Formula, Space group, Functional, Remark, Result
monoclinic Ag2HgSnSSe3, Cm, optB88-vdW, -, cell volume V 457.4 Å³; number of formula units Z 2
orthorhombic La2S3 (lanthanum(III) sulfide), Pnma, r2SCAN+rVV10, -, cell volume V (Z = 4) 500.4 Å³
monoclinic Ca4SbNbS8, C2/m, r2SCAN, -, cell volume V (Z = 2) 686.2 Å³
cubic TiNbRu2, Fm-3m, r2SCAN, -, cell volume V (Z = 4) 241.8 Å³
orthorhombic Pt3Cd, Cmmm, PET-OMat-S (machine-learned potential), -, cell volume V (Z = 2) 131.4 Å³
rhombohedral Fe5Co4Ni, R-3m, MACE-MPA-0 (machine-learned potential), -, cell volume V (hexagonal axes) 350.5 Å³; number of atoms in the cell 30
NaAlThO4, I4mm, r2SCAN, -, cell volume V 163.2 Å³; number of formula units Z 2; volume per atom 11.66 Å³
trigonal MoSi5C6, P3m1, LDA, -, cell volume V 127.4 Å³; number of formula units Z 1
tetragonal TiWCN, I4_1md, vdW-DF2, -, cell volume V (Z = 4) 172.7 Å³; volume per atom 10.80 Å³
WMoSe4, P-6m2, PET-OMAD-S+D3(BJ) (machine-learned potential), -, cell volume V 112.5 Å³; number of atoms in the cell 6
Fe3CuSb4Te4, Pm, SevenNet-0 (machine-learned potential), not the ground state; doubtful: it relaxed to a cell whose proportions differ from the given one's by over 8%, cell volume V 368.0 Å³; number of formula units Z 1; volume per atom 30.66 Å³
C, I4/mmm, LDA, -, cell volume V (4 atoms) 26.52 Å³
trigonal Fe3Ir4Ni2Si3, P-3m1, PBE, -, cell volume V 152.8 Å³; number of formula units Z 1; volume per atom 12.74 Å³
tetragonal GaAl2AsN4, I-42m, AM05, -, cell volume V (Z = 2) 192.1 Å³; volume per atom 12.01 Å³
rhombohedral Rh2Au2Zn3, R-3m, r2SCAN, -, "cell volume V (hexagonal axes, Z = 3) 319.4 Å³"
tetragonal HfZrN2, P4/nmm, PBEsol, -, cell volume V 92.52 Å³; number of formula units Z 2; volume per atom 11.57 Å³
SbGaN2, P3m1, PBE, -, cell volume V 67.54 Å³; number of atoms in the cell 4; volume per atom 16.89 Å³
PbSnO3, R-3, PBEsol, -, cell volume V (hexagonal axes) 499.6 Å³; number of formula units Z 6
monoclinic In2Cu2Sn, C2/c, PBEsol, -, cell volume V 393.4 Å³; number of atoms in the cell 20; volume per atom 19.67 Å³
orthorhombic Ag2SnSiTe4, Ama2, PET-MAD-S 1.6 (machine-learned potential), -, cell volume V 1079 Å³; number of atoms in the cell 32; volume per atom 33.72 Å³
triclinic AuCuAgIn4, P1, PBEsol, -, cell volume V (Z = 1) 145.5 Å³
Mg2BN2Cl, C2/c, optB88-vdW, -, cell volume V 364.1 Å³; number of atoms in the cell 24
trigonal Ca2GeICl4, P-3m1, r2SCAN+rVV10, -, cell volume V 467.7 Å³; number of atoms in the cell 16
BaCaAs2, P-6m2, LDA, -, cell volume V 117.5 Å³; number of atoms in the cell 4
TiVGe2Si2, C2, HSE06, -, cell volume V 167.9 Å³; number of atoms in the cell 12; volume per atom 13.99 Å³
monoclinic GaTe, C2/m, BEEF-vdW, -, cell volume V (24 atoms) 824.4 Å³; volume per atom 34.35 Å³
tetragonal BaPt2Zn2, I4/mmm, HSE06, -, cell volume V 212.1 Å³; number of formula units Z 2
PbHfSe3, Amm2, PBEsol, -, cell volume V 282.2 Å³; number of atoms in the cell 10; volume per atom 28.22 Å³
trigonal Fe3Al2Ge, P-3m1, r2SCAN, -, cell volume V (6 atoms) 73.20 Å³; volume per atom 12.20 Å³
triclinic Cd15AuO8Te8, P1, r2SCAN, -, cell volume V 764.8 Å³; number of atoms in the cell 32; volume per atom 23.90 Å³
tetragonal SrZn2GeP, I4mm, r2SCAN, -, cell volume V (Z = 2) 208.2 Å³; volume per atom 20.82 Å³
trigonal Ca2MnPCl3, P3m1, r2SCAN+rVV10, -, cell volume V 343.7 Å³; number of atoms in the cell 14